Calculated properties

According to the study of a defect (r²SCAN+rVV10, against HSE06's band edges, with one trapped carrier's self-interaction removed), Sr on In's site in In4As3P in Pmm2 has an E_form (mid-gap Fermi level, growth conditions favoring the defect) of 2.24 eV and a defect formation energy at mid-gap on the lowest-energy site under the most favorable growth conditions of 2.24 eV.

According to DFT-PBEsol, NiRuW2 in I4/mmm (at the lattice parameters of W2RuPt) has a (ρλ)_avg over directions of 9.168 10⁻¹⁶ Ω m², a ρλ perpendicular to the c-axis of 8.572 10⁻¹⁶ Ω m² and a ρλ along the c-axis of 10.65 10⁻¹⁶ Ω m².

At the r²SCAN+U level, CrFe3Mn2O24P6 in P1 shows a depth of the other spin channel's band edge below the valence band maximum of 0.56 eV and an energy of the other spin channel's band edge above the conduction band minimum of 1.99 eV.

According to PBE0, InNaO6Te2 in Pbca (using the r²SCAN-relaxed structure) has a calculated smallest direct band-gap energy Eg,dir of 5.07 eV.

According to DFT-r2SCAN, Ge2Ir2MgZn3 in P3m1 has a C_abs/V of a small sphere in water (400–700 nm) of 13 μm²/μm³ and a C_abs/V of a small sphere in water (700–1350 nm) of 5.5 μm²/μm³.

At the DFT-r2SCAN level, Hf2RePt in Fm-3m shows an atomic volume of 18 Å³ per atom.

At the DFT-r2SCAN level, Pt6Si5 in P2_1/m (600 K) shows a frequency at 50% cumulative lattice thermal conductivity of 37 cm-1 and a frequency at 90% cumulative lattice thermal conductivity of 106 cm-1.

According to optB88-vdW, Sb3AsSeS2 in Cm (remark: doubtful) has a N(E) within ~0.2 eV of EF of 0.138 states/eV per atom.